Simulation summary

Compound & Symmetry & Functional & Result \\
\hline
ordered YSb$_{0.5}$As$_{0.5}$ & R$\bar{3}$m, rhombohedral & HSE06 & calculated energy gap including spin-orbit interaction 0.00 eV \\
NbRh & P4/mmm & r²SCAN & ratio of absorption cross-section to particle volume for a small sphere suspended in water at wavelengths of 400 to 700 nm 9.8 μm²/μm³; ratio of absorption cross-section to particle volume for a small sphere suspended in water at wavelengths of 700 to 1350 nm 4.9 μm²/μm³ \\